Calculated properties

r2SCAN meta-GGA run on ZrMgO₃ in No. 161 finished: largest principal value of the r2SCAN BTE lattice thermal conductivity tensor at room temperature = 11.27 W/(m·K)